Crystal  Space group  Method  Volume of the conventional unit cell (6 atoms) [Å³]
CMo₂N₂Nb  Pm, no. 6  MACE-MPA-0 (machine-learned potential)  66.86